{"compound": "Mg3CdTe4", "space_group": "P-43m", "system": "interstitial Te, in the growth that favours it most", "method": "r²SCAN+rVV10 with HSE06 band edges", "defect formation energy ΔHD,q (q = +3, EF = EV) [eV]": 0.87, "defect formation energy ΔHD,q (q = +2, EF = EV) [eV]": 0.64, "defect formation energy ΔHD,q (q = +1, EF = EV) [eV]": 1.34, "defect formation energy ΔHD,q (q = 0, EF = EV) [eV]": 1.77, "defect formation energy ΔHD,q (q = -2, EF = EV) [eV]": 6.84}
{"compound": "KBeGaBr₄", "space_group": "P2₁/m", "method": "r²SCAN+rVV10", "minimum beryllium–bromine bond distance d_min [angstrom]": 2.17, "minimum gallium–bromine bond distance d_min [angstrom]": 3.02, "minimum potassium–bromine bond distance d_min [angstrom]": 3.19}
{"compound": "SmPdIn", "space_group": "P-62m", "method": "r²SCAN", "σ_abs/V for a small spherical nanoparticle in water at λ = 400–700 nm [μm²/μm³]": 16, "σ_abs/V for a small spherical nanoparticle in water at λ = 700–1350 nm [μm²/μm³]": 6.4}
{"compound": "AgScTe2", "space_group": "P-421m", "method": "r²SCAN+rVV10", "root-mean-square displacement of Ag along one axis at 0 K [angstrom]": 0.050, "root-mean-square displacement of Sc along one axis at 0 K [angstrom]": 0.052, "root-mean-square displacement of Te along one axis at 0 K [angstrom]": 0.040}
{"compound": "C₁₀H₂₃NOZn", "space_group": "P-1", "method": "r²SCAN+rVV10", "convex hull distance ΔE_hull [meV per atom]": 102, "cohesive energy Ec [eV/atom]": 4.10, "crystal density [g/cc]": 1.39}
{"compound": "Pd3AuBi2Sb6", "space_group": "R-3", "method": "GGA-PBEsol", "cell volume per atom [Å3/atom]": 23.7}
{"compound": "Sc2FeAg", "space_group": "P4/mmm", "system": "(110) surface, 6.6 Å film", "method": "r²SCAN", "remark": "doubtful", "surface formation energy [J/m2]": 1.67}
{"compound": "RuNi2Ge4", "space_group": "R-3m", "method": "MACE-MPA-0 (machine-learned potential)", "elastic modulus C44 [GPa]": 69.37, "polycrystalline Poisson's ratio ν (Hill average)": 0.366, "polycrystalline P-wave velocity [km s⁻¹]": 4.746, "transverse sound velocity vt of the polycrystalline aggregate [km s⁻¹]": 2.180, "Debye temperature (elastic) [K]": 294.2}
{"compound": "lanthanum diiodide", "space_group": "P-3m1", "method": "r²SCAN+D4", "remark": "the magnetic order is undecided", "magnetic moment [μ_B/atom]": 0.04}
{"compound": "YAlSi(001) surface", "space_group": "Cmcm", "system": "YSi-terminated, with Al beneath and, on the other side, Al-terminated, with YSi beneath", "method": "r²SCAN", "average surface energy of the two slab faces [J/m2]": 1.26, "azimuthally averaged mean surface stress (tensile > 0) [N/m]": 1.1}
{"compound": "Ca₃VN₃(131) surface", "space_group": "Cmcm", "method": "r²SCAN", "surface formation energy [J/m2]": 1.18}
{"compound": "ZnSnSbAs", "space_group": "Cc", "system": "zinc vacancy, optimal growth conditions for forming the defect", "method": "r²SCAN+rVV10 with HSE06 band edges", "remark": "further charges may be stable", "defect formation energy ΔHD,q (q = +2, EF = EV) [eV]": 2.54, "defect formation energy ΔHD,q (q = +1, EF = EV) [eV]": 2.00, "defect formation energy ΔHD,q (q = 0, EF = EV) [eV]": 1.63, "defect formation energy ΔHD,q (q = -2, EF = EV) [eV]": 1.79}
{"compound": "V₃CrMn₄", "space_group": "P4/mmm", "method": "r²SCAN", "CIE L*": 74, "redness (a*)": 4, "CIE b*": 1, "chroma (C*ab)": 4}
{"compound": "SnTa2O6", "space_group": "C2/c", "system": "Cl on O's site, site 8f at 0.07 0.08 0.59, in the growth that favours it most", "method": "r²SCAN with HSE06 band edges", "defect formation energy ΔHD,q (q = 0, EF = EV) [eV]": 2.69, "defect formation energy ΔHD,q (q = -1, EF = EV) [eV]": 5.29}
{"compound": "Sr₂Pt₄GeSi₃", "space_group": "P-4m2", "method": "r²SCAN", "minimum platinum–silicon bond distance d_min [angstrom]": 2.47, "minimum platinum–germanium bond distance d_min [angstrom]": 2.51, "minimum strontium–germanium bond distance d_min [angstrom]": 3.26}
{"compound": "CaZnGe", "space_group": "P-6m2", "method": "HSE06+SOC", "300 K thermoelectric power (TEP) without doping [uV/K]": -13, "600 K thermoelectric power (TEP) without doping [uV/K]": -10}